Simulation summary

DFT-r2SCAN run on SnLi₂F₆ (P3̄1m) finished: unit cell volume = 95.01 Å³, number of atoms in the cell = 9
DFT-HSE06 run on Mg6Te5Se (C2/m) finished: unit cell volume = 602.9 Å³, number of formula units Z = 2
DFT-r2SCAN run on Ga₂InTlF₈ (P3̄m1) finished: unit cell volume = 266.3 Å³, number of formula units Z = 1
DFT-r2SCAN run on ScZr2N3 (P-3m1) finished: unit cell volume (Z = 1) = 70.97 Å³, volume per atom = 11.83 Å³
DFT-PBE run on HgMgSeTe (R3m) finished: unit cell volume (hexagonal axes) = 383.4 Å³, number of formula units Z = 3
DFT-HSE06 run on Cd2HgMgSe4 (Pmm2) finished: unit cell volume = 227.4 Å³, number of formula units Z = 1
Stillinger-Weber (force field) run on ordered CdS₀.₂Se₀.₂Te₀.₆ (R3m) finished: unit cell volume (hexagonal axes) = 921.7 Å³, number of atoms in the cell = 30
rev-vdW-DF2 run on AlAuSr₂ (Amm2) finished: unit cell volume (8 atoms) = 247.5 Å³
PBE+D3(BJ) run on SnCoH₃ (Cmcm) finished: unit cell volume (20 atoms) = 199.8 Å³, volume per atom = 9.989 Å³
DFT-r2SCAN run on AlB2-type ThSi₂ finished: unit cell volume = 61.23 Å³, number of atoms in the cell = 3
DFT-r2SCAN run on ZnFe₄Y (F4̄3m) finished: unit cell volume (24 atoms) = 357.1 Å³
vdW-DF3-opt2 run on GaAsSe (Pnma) finished: unit cell volume = 293.4 Å³, number of formula units Z = 4
DFT-r2SCAN run on MoV3S6Se2 (C2/m) finished: unit cell volume = 431.9 Å³, number of formula units Z = 2, volume per atom = 18.00 Å³
r²SCAN+rVV10 run on dimorphite (As₄S₃) finished: unit cell volume (Z = 4) = 741.4 Å³
DFT-r2SCAN run on TiY₂N₃ (I4/mmm) finished: unit cell volume = 155.6 Å³, number of formula units Z = 2
DFT-PBE run on EuGdAlO4 (I4mm) finished: unit cell volume = 170.5 Å³, number of formula units Z = 2, volume per atom = 12.18 Å³
DFT-HSE06 run on ZnMg₂O₃ (Cmc2₁) finished: unit cell volume = 285.1 Å³, number of atoms in the cell = 24, volume per atom = 11.88 Å³
r²SCAN+rVV10 run on Ba₃BPO₃ (P6₃/mmc) finished: unit cell volume (16 atoms) = 352.6 Å³
DFT-r2SCAN run on WTaC₂ (R3m) finished: unit cell volume (hexagonal axes) = 130.0 Å³, number of atoms in the cell = 12
BLYP run on ordered PbSe₀.₅Te₀.₅ (R3̄m) finished: unit cell volume (hexagonal axes, 12 atoms) = 425.7 Å³
DFT-r2SCAN run on SnTi3C2Se2 (P3m1) finished: unit cell volume (8 atoms) = 125.0 Å³, volume per atom = 15.63 Å³
DFT-PBEsol run on ordered V₅In₀.₅Ga₀.₅ (C2/m) finished: unit cell volume (24 atoms) = 327.6 Å³
PET-OMat-S (machine-learned potential) run on TiKPBr (R3m) finished: unit cell volume (hexagonal axes, 12 atoms) = 300.5 Å³
vdW-DF3-opt1 run on ZrGeS₃Se (Cmc2₁) finished: unit cell volume (Z = 4) = 526.9 Å³